Computed values

Q: What does r2SCAN+rVV10 give for FrNa2AsS4 [I-42m]?
A: The formation energy from the elements is -0.9 eV per atom.

Q: What does DFT-LDA give for SrRhGa [P4/nmm]?
A: The softest optical mode frequency at q = 0 (negative if unstable) is 97.74 1/cm.

Q: What does r2SCAN with HSE06 band edges give for C-site B in carborundum [P63mc] (Wyck. 2a, frac. coords. 0 0 0.17)?
A: The ZPL of the conduction-band-to-defect transition (initial charge state 0) is 1.85 eV, the structural relaxation energy after a defect of charge 0 captures an electron is 0.35 eV, the average phonon energy for electron capture in charge state 0 is 100 meV, the Huang–Rhys factor (lower bound) for electron capture in the 0 charge state is 3.5, the classical barrier for nonradiative electron capture in the 0 charge state is 1.62 eV and the luminescence peak if a centre of charge 0 captures an electron radiatively is 1.50 eV.

Q: What does r2SCAN + spin-orbit coupling give for cubic sodium metatantalate [Pm-3m]?
A: The conduction-band spin-splitting constant α is 0.00 eV Å.

Task: estimate the GGA-PBEsol result for CaMg2Au2 [I4/mmm] (remark: without LO-TO splitting).
Answer: highest phonon wavenumber at q = 0 (without LO–TO splitting) 303 1/cm

Q: What does r²SCAN give for RbTmO2 [R-3m] (for T = 600 K)?
A: The third- to second-order force ratio F_3/F_2 in percent at classical thermal displacements is 25, the percentage share of four-phonon interactions in the scattering of heat-conducting phonons is 21 and the coherence contribution to lattice thermal conductivity in percent is 6.

Q: What does r²SCAN give for LiPuZrS4 [Imma]?
A: The DOS at the Fermi level is 0.044 per eV per atom.

Task: estimate the r²SCAN result for the (201) surface of La3Ti2Ge4N11 [Pc] (remark: may be polar).
Answer: surface energy 1.4 J/m2

Task: estimate the HSE result for La-site Mn in a-La2O3 (mean across sites) (remark: this method missed its lab check; a learned potential made the glass; only 3 of 6 sites gave a value).
Answer: vertical CTL (+1 → +2) vs. VBM -0.07 eV, vertical transition level (+1 → +2), depth below the conduction band minimum 4.92 eV, vertical CTL (0 → +1) vs. VBM 0.25 eV and vertical transition level (0 → +1), depth below the conduction band minimum 4.46 eV

Q: What does r²SCAN give for Mg7Cu2Ga2 [C2/m]?
A: The reflectance at a wavelength of 450 nm is 80 %, the reflectance at a wavelength of 550 nm is 81 %, the reflectance at a wavelength of 633 nm is 81 % and the reflectance at a wavelength of 650 nm is 80 %.

Task: estimate the HSE result for Sr on Hf's site next to W on Hf's site in HfZrO4 [Pc] (an ordered alloy) (remark: some electrons of Sr_Hf–W_Hf(-6) may be the host's own; Sr_Hf–W_Hf(-6) may not be converged; some electrons of W_Hf(-6) may be the host's own; W_Hf(-6) may not be converged; the host may rearrange around W_Hf(-6)).
Answer: E_bind (energy released on pairing) for Fermi energy at the conduction band edge -0.66 eV

Task: estimate the HSE06+D3 result for Bi4As2S3 [C2/m].
Answer: theoretical E_g^dir 0.43 eV and ρ_calc 7.88 g/cm^3

Q: What does r2SCAN+rVV10 give for MgInAlS4 [P2/m]?
A: The theoretical band-gap energy is 1.8 eV.

Q: What does r2SCAN+U on a learned potential's paths give for Na vacancy diffusion in Na14Mn2O9 [P-3] (ion charge: 1, path: the easiest)?
A: The migration barrier is 0.58 eV.

Q: What does r²SCAN give for ScMgSi [I4/mmm]?
A: The perceptual lightness L* is 76, the CIE a* is -2, the colour coordinate b* is 4 and the C* is 5.

Task: estimate the r²SCAN result for NdB2C2 [P4/mbm].
Answer: second-order elastic constant C11 473 GPa, second-order elastic constant C12 183 GPa, second-order elastic constant C13 55.5 GPa, second-order elastic constant C33 225 GPa, second-order elastic constant C44 99.9 GPa and second-order elastic constant C66 182 GPa

Q: What does r2SCAN+rVV10 shifted to the HSE06 gap give for Na2USnTe4 [P2/m]?
A: The index of refraction for 589 nm light polarized perpendicular to the bc-plane is 2.98, the index of refraction for b-polarized light (589 nm) is 3.65 and the refractive index at 589 nm for light polarized along c is 3.56.

Task: estimate the r2SCAN+D3(BJ)-ATM result for the (11-20) surface of Sr2Ag6Sn [P-3m1] (11.9 Å film).
Answer: theoretical band-gap energy 0.0 eV

Q: What does GGA-PBEsol give for P-site Se (next to 1 B) in GaBPSb [Cm] (substituted fraction x = 1/6)?
A: The substitution energy is 0.9 eV.

Q: What does HSE give for CdPtCl6 [P-31c]?
A: The theoretical band-gap energy is 3.4 eV.

Task: estimate the r²SCAN result for ordered Tl3Te1.5S0.5 (1 1 -1) [C2/m].
Answer: surface energy 0.2 J/m2

Q: What does r²SCAN give for LaRhCu [P-6m2]?
A: The EFG tensor eigenvalue V_zz for La is -6.08 ×10²¹ V/m², the lanthanum electric field gradient (EFG) asymmetry parameter is 0.00, the magnitude of the La quadrupole coupling constant is 30.3 MHz, the highest nuclear quadrupole resonance frequency of lanthanum is 6.49 MHz, the EFG tensor eigenvalue V_zz for Rh is 5.78 ×10²¹ V/m² and the rhodium electric field gradient (EFG) asymmetry parameter is 0.00.

Task: estimate the r²SCAN result for Nb4N5 [I4/m].
Answer: Δa/a (%) per 1% ΔV/V 0.37 and per cent change in c-axis length for a unit-cell volume change of 1 per cent 0.26

Q: What does PET-OMat-S+D3(BJ) (machine-learned potential) give for B6Sb5P [P31m]?
A: The volume per atom is 17 Å³ per atom.

Task: estimate the r2SCAN+U result for V4O5(PO4)2 [P1].
Answer: formation energy from the elements -2.5 eV per atom

Q: What does r2SCAN + spin-orbit coupling give for holes in KH3PO3F [P21/c] (remark: The holes are so heavy that they may hop rather than move in bands, which the calculation assumes)?
A: The thermoelectric power (TEP) at 600 K with doping of 1e+18 per cubic centimetre is 771 uV/K, the thermoelectric power (TEP) at 600 K with doping of 1e+19 per cubic centimetre is 573 uV/K, the thermoelectric power (TEP) at 600 K with doping of 1e+20 per cubic centimetre is 374 uV/K and the thermoelectric power (TEP) at 600 K with doping of 1e+21 per cubic centimetre is 168 uV/K.

Task: estimate the r²SCAN result for potassium hydrogen phosphoramidate [P21/c] (for T = 300 K).
Answer: lattice heat diffusivity 0.90 mm²/s and constant-volume heat capacity 1.78 MJ/(m³ K)

Q: What does r2SCAN+U give for FeCrTeO6 [P42nm]?
A: The B_0 is 212 GPa.

Q: What does MVS give for LiSrBi (1 0 0) [P4/nmm] (film 7.2 angstroms in thickness)?
A: The valence band maximum below the vacuum level is 3.2 eV.

Task: estimate the r²SCAN result for MgCdS2 [Cm].
Answer: peak electromechanical coupling k² of the shear thickness mode 4.8 %, highest e_31,f under substrate clamping 0.34 C m⁻² and maximum energy harvesting figure of merit 1.7 GPa

Q: What does r²SCAN give for MgPtAl (0 0 1) [Pnma] (Mg-terminated, with Pt beneath)?
A: The surface energy is 1.4 J/m2.

Task: estimate the PET-OMat-S (machine-learned potential) result for NiIn2SnBi [P3m1].
Answer: B_0 48 GPa